First-principles data

Q: What does anisotropic Eliashberg theory in r²SCAN give for Mo2VC2 (R-3m, rhombohedral)?
A: The anisotropic Eliashberg Tc with the r2SCAN functional (incl. SOC correction, if any) is 6.7 K.

Task: estimate the r2SCAN result for Y4AsP2Se (P2/m, monoclinic) ((001) plane strained biaxially by +0.75%) (remark: without LO-TO splitting).
Answer: highest Γ-point phonon frequency 302 cm^-1

Task: estimate the r2SCAN result for CaB6 (Pm-3m, cubic).
Answer: real part ε1 of the complex permittivity for 633 nm light 10 and imaginary permittivity ε″ at 633 nm 0.10

Q: What does r²SCAN with HSE06 band edges give for Pb3Ni on amorphous Al2O3 (remark: a learned potential made the glass; doubtful)?
A: The Schottky barrier to the valence band is 4.26 eV.

Q: What does HSE06+BSE give for Na3TeO3F3 (R3) (at 12 GPa)?
A: The binding energy Eb of the lowest-energy direct exciton is 2.243 eV, the energy of the first bright exciton is 3.212 eV and the 589 nm refractive index with excitonic contributions included is 1.669.

Task: estimate the r2SCAN result for Sn2PdY (P4/nmm, tetragonal).
Answer: main component Vzz of the EFG tensor at Y -0.69 ×10²¹ V/m², asymmetry parameter of the electric field gradient at Y 0.00, main component Vzz of the EFG tensor at Pd 0.34 ×10²¹ V/m², asymmetry parameter of the electric field gradient at Pd 0.00, modulus of the palladium nuclear quadrupole coupling e²Qq/h 5.44 MHz and max. NQR freq. (Pd) 1.63 MHz

Q: What does r2SCAN give for NiNa3O2 (P42/mnm, tetragonal) ((001)-layered antiferromagnetic order)?
A: The maximum site-projected spin moment is 0.799 μ_B.

Q: What does r²SCAN+U give for WCs3F8 (I-42m, tetragonal)?
A: The heat of formation is -3.00 eV per atom.

Q: What does r2SCAN give for InScGe (Cmcm, orthorhombic)?
A: The real part ε1 of the complex permittivity for 633 nm light is 2.5 and the imaginary permittivity ε″ at 633 nm is 25.

Q: What does r2SCAN give for InP4N7 (Pmn21, orthorhombic)?
A: The u_rms(N) along a at 298 K is 0.069 Å, the root-mean-square displacement of nitrogen atoms along b at 298 K is 0.076 Å and the rms vibrational amplitude of nitrogen in the c direction at 298 K is 0.071 Å.

Task: estimate the linear response in r²SCAN result for ordered Zr0.5Ti0.5N (R-3m, rhombohedral).
Answer: total EPC strength 0.823

Q: What does r2SCAN give for LaCu4As3 (P4/mmm)?
A: The interband ε2 at 0.5 eV is 47, the interband ε2 at 0.75 eV is 36, the interband ε2 at 1 eV is 25, the interband ε2 at 1.25 eV is 21, the interband ε2 at 1.5 eV is 12 and the interband ε2 at 2 eV is 9.1.

Task: estimate the HSE06+SOC result for electrons in ZrTiO4 (P2/c).
Answer: maximum power factor per unit relaxation time (PF/τ) at 300 K 16 ×10¹⁰ W/(m K² s), maximum power factor per unit relaxation time (PF/τ) at 600 K 33 ×10¹⁰ W/(m K² s) and maximum power factor per unit relaxation time (PF/τ) at 900 K 39 ×10¹⁰ W/(m K² s)

Q: What does r2SCAN give for TlSr2Cu2AmO7 (Pmm2)?
A: The net magnetic moment μ is 0.00 μB/atom.

Task: estimate the r²SCAN+rVV10 result for Cu7Au (P4/mmm).
Answer: bulk modulus 170 GPa

Q: What does r2SCAN give for Zr4C3N (Pm-3m)?
A: The unscreened Drude plasma energy is 4.69 eV, the lowest plasmon frequency is 15.81 eV, the solar absorptance of an opaque sample is 55 %, the visible transmittance T_vis at a film thickness of 10 nm is 42 % and the avg. Im ε_inter for λ from 800 to 2500 nm is 14.

Q: What does r²SCAN+rVV10 give for Rb2Pa2PuSe6 (C2/m)?
A: The transport spin polarisation is 100 %.

Task: estimate the r2SCAN result for Ga3MnZr4 (Pmm2, orthorhombic).
Answer: shear modulus of elasticity 61.1 GPa, tensile modulus 155 GPa, Poisson ratio (ν) 0.27, crystallographic density Dx 6.80 g/cm3, bulk modulus B 111 GPa and elastic anisotropy index Aᵁ 1.1

Task: estimate the r²SCAN+U+rVV10 result for TiRb2CsCl6 (Pmmn, orthorhombic).
Answer: site-averaged Ti spin moment (incl. induced contributions) 1 μ_B

Q: What does r2SCAN give for Ta3Ge2Si4 (C222, orthorhombic)?
A: The calculated Eg is 0.00 eV.

Q: What does r²SCAN with HSE06 band edges give for As_O in ZrO2 (Pca21, orthorhombic) (Wyckoff position 4a (0.13, 0.43, 0.36)) (remark: further charges may be stable)?
A: The E(+1/+3) - E_VBM is 2.60 eV, the E_CBM - E(+1/+3) is 2.90 eV, the E(0/+1) - E_VBM is 3.14 eV, the E_CBM - E(0/+1) is 2.36 eV, the E(-1/0) - E_VBM is 3.24 eV and the E_CBM - E(-1/0) is 2.26 eV.

Task: estimate the HSE06 result for C on Ga's site next to C on N's site in wurtzite GaN (P63mc).
Answer: Eb (energy cost of separating the pair) for Fermi energy at mid-gap 1.44 eV, Eb (energy cost of separating the pair) for Fermi energy at the conduction band edge 1.44 eV and Eb (energy cost of separating the pair) for neutral defects 3.85 eV

Q: What does r2SCAN give for β-Nb2CuO6?
A: The heat capacity per unit mass at 300 K is 0.494 J/g·K.

Task: estimate the TASK result for Sn2ZnO2Cl2 (C2/m).
Answer: electron band mass 0.48 m_e

Task: estimate the HSE06+D3 result for Zn2SrP2 (P-3m1, trigonal).
Answer: volume per atom 19.6 Å³ per atom

Q: What does r2SCAN give for VTaB2 (Amm2, orthorhombic)?
A: The intensity reflection coefficient at 450 nm is 44 %, the intensity reflection coefficient at 550 nm is 48 %, the intensity reflection coefficient at 633 nm is 55 % and the intensity reflection coefficient at 650 nm is 56 %.

Task: estimate the r²SCAN+rVV10 result for MnBiSe2I (C2/m, monoclinic).
Answer: centre of gravity of the occupied Se 4p states with respect to the top of the valence band -2.65 eV, per-atom electron population of the occupied I(5p) states 5.5 and centre of gravity of the occupied I 5p states with respect to the top of the valence band -2.41 eV

Q: What does r2SCAN give for matlockite-type SrClF (P4/nmm)?
A: The heat of formation is -3.61 eV per atom.

Task: estimate the r²SCAN+rVV10 result for a NbTeI(10-11) slab (R3m, rhombohedral) (remark: may be polar).
Answer: surface energy 0.44 J m-2

Task: estimate the PBEsol result for ZrCuY3S7 (P63mc, hexagonal).
Answer: volume per atom 20.6 Å³ per atom

Q: What does r2SCAN give for InZnRhLa2 (P21/m, monoclinic)?
A: The main component Vzz of the EFG tensor at Rh is 10.9 ×10²¹ V/m², the asymmetry parameter of the electric field gradient at Rh is 0.91, the main component Vzz of the EFG tensor at Zn is -3.63 ×10²¹ V/m², the asymmetry parameter of the electric field gradient at Zn is 0.97, the modulus of the zinc nuclear quadrupole coupling e²Qq/h is 10.7 MHz and the max. NQR freq. (Zn) is 2.85 MHz.

Q: What does r²SCAN+rVV10 give for SnCuNa3Se4 (P21/c, monoclinic)?
A: The K/G is 2.28, the longitudinal acoustic velocity is 3.28 km/s, the sound velocity vT (shear mode) is 1.73 km/s, the average acoustic velocity is 1.93 km/s, the Debye temperature θD is 197 K and the minimum lattice thermal conductivity is 0.44 W/(m·K).